First-principles data

formula	symmetry	case	theory	work function [eV]
trigonal SbTe2(0001) surface	P-3m1	-	r²SCAN+rVV10	5.21
orthorhombic TiCu2(010) surface	Cmcm	11.3 Å thick layer	HSEsol	4.69
orthorhombic YCoNi(110) surface	Imma	-	r²SCAN	3.16
monoclinic CaCrOTe2(001) surface	C2/m	Te-terminated, with Cr beneath	r²SCAN	5.20